Simulation summary

Formula	Theory	Remark	Cahill-Pohl minimum thermal conductivity at 300 K [W/(m K)]	Cahill-Pohl minimum thermal conductivity at high temperature [W/(m K)]	Longitudinal speed of sound [km/s]	Transverse speed of sound [km/s]
amorphous Al59Hf41 oxide	r2SCAN+rVV10	a learned potential made the glass	1.2	1.4	5.96	3.18